Calculated properties

1. HfPdSi in Pnma, #62, Hf-site Zr (Zr_Hf), 1 in every 16 substituted: PET-OMat-S (machine-learned potential) energy of substitution -0.21 eV
2. C12H24CaCl2N6O7 in C2, #5: r²SCAN+rVV10 mean Bader charge on calcium atoms 1.67 e, mean Bader charge on carbon atoms 0.67 e, mean Bader charge on oxygen atoms -1.28 e, mean Bader charge on nitrogen atoms -1.27 e, mean Bader charge on hydrogen atoms 0.35 e, mean Bader charge on chlorine atoms -0.76 e
3. C11b Zr2Pd: r²SCAN EPC constant λ 0.42, partial λ of the lowest three phonon branches relative to λ_tot 56 %, superconducting transition temperature 0.30 K, superconducting Tc from anisotropic theory 0.44 K, Tc (McMillan) 0.35 K, Allen–Dynes T_c 0.35 K
4. YGa on AlN(000-1): r²SCAN energy per unit interface area 1.73 J m⁻²
5. C12H14FeN2O2S2 in P-1, #2: r²SCAN+rVV10 computed minimum vertical gap between the valence and conduction bands 2.11 eV
6. lithium copper vanadate (LiCuVO4) in Imma, #74: r²SCAN density ρ 4.34 g/cm³, ΔE vs. competing phases 5 meV atom⁻¹, cohesive energy 5.10 eV atom⁻¹
7. Ti4Mn2Rh4Au2Al3Ga in Fmm2, #42, +3% [010] uniaxial strain: PET-OMAD-S (machine-learned potential) volume 14.1 Å^3/atom
8. HfFeB4 in Cmmm, #65, neutral C interstitial defect (C_i), supercell size: 24 atoms, reference: pure elements: MACE-MPA-0 (machine-learned potential) formation enthalpy 4.45 eV